First-principles data

According to r²SCAN+rVV10, K2Sb2Se5 (P-1) has a cell volume (9 atoms) of 286.2 Å³.
According to PET-MAD-S 1.6 (machine-learned potential), Si4CSn2Ge (P-4m2) has a conventional cell volume of 165.3 Å³, a number of formula units Z of 1 and a volume per atom of 20.67 Å³.
According to optB88-vdW, Ta3TiMo2 (P4/mmm) has a conventional cell volume (6 atoms) of 102.2 Å³.
At the r²SCAN level, TaNb11Si11B (Amm2) shows a unit cell volume (Z = 2) of 720.5 Å³ and a volume per atom of 15.01 Å³.